Calculated properties

DFT-r2SCAN predicts that ZnBeS₂ (space group I4̄2d) has a calculated energy gap of 3.56 eV.

HISS gives ordered SnTe₀.₂₅S₁.₇₅ (space group P3m1) ((0001)-plane biaxial strain: +1.5%) a calculated energy gap of 1.77 eV.

DFT-HSE06 predicts that the (1 0 0) CaCoPdGe₂ surface (space group I4̄m2) (thickness t = 8.1 Å) has a calculated energy gap of 0.00 eV.

DD-RSH-CAM gives Rb₂PtSe₂ (space group Immm) (in the unit cell of Rb₂PtS₂) a calculated energy gap of 2.67 eV.

rMGGAC predicts that the (010) surface of GaAl2P3 (space group Cmc21) (10.0 Å film) (remark: doubtful: the run may have ended in a false, metastable or unconverged electronic or spin state) has a calculated energy gap of 2.50 eV.

DFT-HSE06 predicts that LuPa₂O₆ (space group Immm) has a calculated energy gap of 0.00 eV.

HSE06+D3(BJ) predicts that NdSe₃ (space group Cmcm) (in the unit cell of NdTe₃) has a calculated energy gap of 0.00 eV.

MGGAC gives Nb₃WO₆ (space group R3) a calculated energy gap of 0.00 eV.

DFT-r2SCAN gives LuNbO3 (space group P-1) a calculated energy gap of 0.47 eV.

DFT-HSE06 gives ordered Hf₀.₅Zr₀.₅F₄ (space group C2) a calculated energy gap of 7.31 eV.

TM predicts that Sc₄AsSbBi₂ (space group P2/m) has a calculated energy gap of 0.00 eV.

OFR2 predicts that MgTiAuPt (space group F4̄3m) has a calculated energy gap of 0.00 eV.

PBEsol+D3(BJ) predicts that In₃Ga₅As₇Sb (space group Pm) (in the unit cell of In₃Ga₅P₇Sb) has a calculated energy gap of 0.00 eV.

r²SCAN+D3(BJ) predicts that Sc₂CF₂ (space group R3̄m) has a calculated energy gap of 1.25 eV.

DFT-HSE06 predicts that defect zincblende Si₃P₄ has a calculated energy gap of 1.01 eV.

DFT-HSE06 gives Cd(SH)I (space group Pmn2₁) a calculated energy gap of 2.32 eV.

DFT-r2SCAN gives Ba2AuGa (space group P21/m) a calculated energy gap of 0.00 eV.

PBE0 predicts that InB₄NAs₄ (space group R3m) ((101̄0)-plane biaxial strain: -1.2%) has a calculated energy gap of 1.73 eV.

DFT-HSE06 gives Y3PSb2 (space group P-3m1) (+0.75% biaxial strain in the (0001) plane) a calculated energy gap of 0.00 eV.

DFT-r2SCAN predicts that Rb3Sr2NpO6 (space group C2/m) has a calculated energy gap of 1.13 eV.

DFT-HSE06 predicts that the (112̄0) Zr₃Ta₂AlC₂ surface (space group P3m1) (thickness t = 4.7 Å) has a calculated energy gap of 0.00 eV.

HSEsol gives WTiMoS6 (space group P3m1) a calculated energy gap of 0.00 eV.

DFT-HSE06 gives LaAuS₂ (space group Pnnm) a calculated energy gap of 2.30 eV.

DFT-HSE06 gives UO2(O2)·4H2O (space group C2/c) a calculated energy gap of 4.23 eV.

DFT-HSE06 gives Mn4CuTe8 (space group F-43m) a calculated energy gap of 0.00 eV.

DFT-HSE06 gives Sr₂YPaAs₄ (space group P2/m) a calculated energy gap of 0.74 eV.

HISS+SOC predicts that Fr₄AgAu₃S₄ (space group C2/m) has a calculated energy gap of 2.83 eV.

DFT-r2SCAN gives Hf₆SnC (space group R3̄) a calculated energy gap of 0.00 eV.

r²SCAN+rVV10 gives TaV₃Se₈ (space group P6̄m2) a calculated energy gap of 0.00 eV.

DFT-PBEsol gives Gd₂BiO₂ (space group I4/mmm) ((001)-plane biaxial strain: +2%) a calculated energy gap of 0.00 eV.

DFT-HSE06 predicts that CaTi(PO₄)₂ (space group C2/c) has a calculated energy gap of 4.40 eV.

LDA (VWN) predicts that V3Se2Te4 (space group P-6m2) has a calculated energy gap of 0.00 eV.